Calculated properties

## Al1 Co1 F6 K1 (Imma)
r²SCAN results
magnetic moment: 0.00 μB/formula unit

## Al2 Ca1 Na2 O12 P2 Si1 (Cc)
r²SCAN results
magnetic moment: 0.00 μB/formula unit

## Cr1 Li1 S4 V2 (P3m1)
r²SCAN results
remark: the magnetic order is undecided
magnetic moment: 0.00 μB/formula unit

## Co1 Cu2 Sc2 (I4/mmm)
r²SCAN results
magnetic moment: 0.32 μB/formula unit

## Al1 Ir2 Mn1 (P4/mmm)
WC results
remark: other calculations of this phase find no net moment
magnetic moment: 4.18 μB/formula unit

## Mn2Ni3AlS8 (R-3m)
DFT-LDA results
remark: another spin order may be lower
magnetic moment: 6.17 μB/formula unit

## Al8 F3 Ga7 H2 K15 N1 O28 (P1)
HSE results
magnetic moment: 0.00 μB/formula unit

## Cr4 Ge1 S8 (F-43m)
GGA-PBE results
magnetic moment: 0.00 μB/formula unit

## In1 Mg2 P1 Se2 (P63mc)
r²SCAN+rVV10 results
magnetic moment: 0.00 μB/formula unit

## Co1 F6 W1 (R-3)
r²SCAN+U results
magnetic moment: 1.00 μB/formula unit

## Li3CuGa4Si8O24 (C2)
HSE results
magnetic moment: 0.00 μB/formula unit

## In4 Ni1 Pa2 Te2 (I4/mmm)
r²SCAN results
magnetic moment: 0.00 μB/formula unit

## Sc2VFeO6 (P21/c)
WC results
remark: another spin order may be lower
magnetic moment: 5.6 μB/formula unit

## Cd1 Cu1 O3 Zn1 (P4mm)
rev-vdW-DF2 results
magnetic moment: 0.16 μB/formula unit

## Ce1 Rb1 Te4 (P4/nbm)
r²SCAN+rVV10 results
magnetic moment: 0.00 μB/formula unit

## Mn2 N1 Rh2 (I4/mmm)
GGA-PBE results
magnetic moment: 0.00 μB/formula unit

## HoTl3 (Pm-3m)
GGA-PBEsol results
remark: other calculations of this phase find no net moment
magnetic moment: 3.62 μB/formula unit

## O6 Rb4 (Fdd2)
r²SCAN results
magnetic moment: 1.0 μB/formula unit

## GaGeTe (R-3m)
vdW-DF-cx results
magnetic moment: 0.00 μB/formula unit

## tetragonal TlSe
r²SCAN+rVV10 results
magnetic moment: 0.00 μB/formula unit

## Ca4 O5 Ti1 (I-4)
r²SCAN+U results
magnetic moment: 0.00 μB/formula unit

## C1 Zn2 (Fm-3m)
r²SCAN results
magnetic moment: 0.00 μB/formula unit

## RbGdP4O12 (P21/c)
r²SCAN results
magnetic moment: 7.00 μB/formula unit

## Cu3 Mn1 Ni2 Pd2 (P4mm)
WC results
remark: another spin order may be lower
magnetic moment: 3.95 μB/formula unit